Computed values

SrAgScTe$_{3}$ (P2$_{1}$/m) by r²SCAN + SOC (remark: The undoped crystal's own electrons and holes change the coefficient by 10 μV/K or more up to 10¹⁸ per cm³ at 600 K and up to 10¹⁹ at 900 K, and the second set's often at heavier doping and lower temperature too. Those values hang on the gap, and on giving electrons and holes the same relaxation time. r2SCAN usually makes a gap too narrow. HSE06 gives these bands a gap of 0.81 eV) => undoped conductivity σ divided by scattering time τ at room temperature 0.00024 ×10¹⁸ per Ω m s, undoped conductivity σ divided by scattering time τ at 600 K 0.049 ×10¹⁸ per Ω m s, undoped conductivity σ divided by scattering time τ at 900 K 0.37 ×10¹⁸ per Ω m s
NiP$_{2}$Se$_{6}$ (C2) by r²SCAN + SOC (remark: The undoped crystal's own electrons and holes change the coefficient by 10 μV/K or more up to 10¹⁸ per cm³ at 300 K, up to 10²⁰ at 600 K and up to 10²¹ at 900 K, and the second set's often at heavier doping and lower temperature too. Those values, of which some even have their sign reversed, hang on the gap, and on giving electrons and holes the same relaxation time. r2SCAN usually makes a gap too narrow. HSE06 gives these bands a gap of 0.56 eV) => relaxation-time-normalized electrical conductivity of the undoped crystal along its most conductive axis at room temperature 0.096 ×10¹⁸ per Ω m s, relaxation-time-normalized electrical conductivity of the undoped crystal along its most conductive axis at 600 K 1.6 ×10¹⁸ per Ω m s, relaxation-time-normalized electrical conductivity of the undoped crystal along its most conductive axis at 900 K 4.8 ×10¹⁸ per Ω m s, intrinsic conductivity per relaxation time σ/τ at room temperature along the second most conductive axis 0.063 ×10¹⁸ per Ω m s, intrinsic conductivity per relaxation time σ/τ at 600 K along the second most conductive axis 1.2 ×10¹⁸ per Ω m s, intrinsic conductivity per relaxation time σ/τ at 900 K along the second most conductive axis 4.2 ×10¹⁸ per Ω m s
InSiSe3 (P-31m) by HSE06 + SOC => intrinsic a-axis conductivity normalised by the relaxation time τ at 900 K 0.00041 ×10¹⁸ per Ω m s, undoped electrical conductivity over relaxation time along the c axis at 900 K 0.00038 ×10¹⁸ per Ω m s
Ba$_{2}$S$_{3}$ (I4$_{1}$md) by r²SCAN + SOC => undoped conductivity σ divided by scattering time τ at 900 K 0.00032 ×10¹⁸ per Ω m s